First-principles data

P-421m AgYTe2(001) on P42/nmc HfO2(001) | r²SCAN+rVV10 | work of separation: 0.68 J/m² | shortest distance across: 2.28 Å | interface dipole: -0.02 eV
monoclinic InGa$_{3}$N$_{4}$ (010) [wurtzite (11-20)]/orthorhombic OsP$_{2}$ (001) | r²SCAN+rVV10 | work of separation: 2.48 J/m² | shortest distance across: 1.75 Å | interface dipole: -0.83 eV
Fm-3m RbI(100) on Ia-3 Mg3P2(100) | r²SCAN+rVV10 | work of separation: 0.38 J/m² | shortest distance across: 2.69 Å | interface dipole: -0.04 eV
orthorhombic Y$_{3}$TaO$_{7}$ (110)/trigonal CaMg$_{2}$As$_{2}$ (0001) | r²SCAN+rVV10 | work of separation: 1.14 J/m² | shortest distance across: 2.00 Å | interface dipole: -0.38 eV
P21/m HfSe3(001) on P31c Si3N4(10-10) | r²SCAN+rVV10 | work of separation: 0.695 J/m² | shortest distance across: 2.34 Å | interface dipole: -0.389 eV
orthorhombic NiSi (111)/rhombohedral GeSb$_{2}$Te$_{4}$ (0001) | r²SCAN+rVV10 (remark: this method failed a lab check: work of separation) | work of separation: 1.15 J/m²
Ag (111) deposited on NaCl (001) | r²SCAN+rVV10 (remark: this method failed a lab check: a work of adhesion's change between two substrates) | work of separation: 0.370 J/m² | work of adhesion (at most twice the metal's surface energy): 0.373 J/m² | contact angle: 134 degrees
Cu(001) on TiO2(101) (anatase structure) | r²SCAN+rVV10 (remark: this method failed a lab check: a work of adhesion's change between two substrates) | work of separation: 1.03 J/m² | work of adhesion (at most twice the metal's surface energy): 1.03 J/m² | contact angle: 119 degrees
tetragonal TiAlN$_{2}$ (001) [rock salt (100)]/1T-PdTe$_{2}$ (0001) | r²SCAN+rVV10 | work of separation: 1.54 J/m² | shortest distance across: 2.80 Å | contact potential: -3.21 eV
monoclinic ScAl$_{3}$N$_{4}$ (010) [wurtzite (11-20)]/trigonal ZrSe$_{2}$ (0001) | r²SCAN+rVV10 | work of separation: 0.41 J/m² | shortest distance across: 2.72 Å | interface dipole: -0.50 eV
β-Ta$_{2}$N (10$\bar{1}$0)/orthorhombic FeP$_{2}$ (010) | r²SCAN+rVV10 (remark: this method failed a lab check: work of separation) | work of separation: 3.50 J/m²
4H SiC (11$\bar{2}$0)/rhombohedral Ga$_{2}$O$_{3}$ (01$\bar{1}$2) | r²SCAN+rVV10 | work of separation: 3.80 J/m² | shortest distance across: 1.67 Å | interface dipole: 0.81 eV